Computed values

HSE06 predicts that Sc substituting for Ni at the NiSi(100)/Si(111) interface (1.3×10¹⁴/cm²) (remark: another sort of site lies lower; the contact is strongly strained; an idealized interface; the same calculation in r2SCAN failed its lab check) has a segregation energy (from the interior of NiSi) of -1.28 eV. HSE06 predicts that C segregated on the Si site at the C49-TiSi₂(021)/Si(110) contact interface (1.19×10¹⁴/cm²) (remark: the contact is strongly strained; an idealized interface; the same calculation in r2SCAN failed its lab check) has a segregation energy (from the interior of Si) of -0.94 eV, a segregation energy (from the interior of C49-TiSi2) of -1.77 eV and a partition energy (inside C49-TiSi2 less inside Si) of 0.83 eV.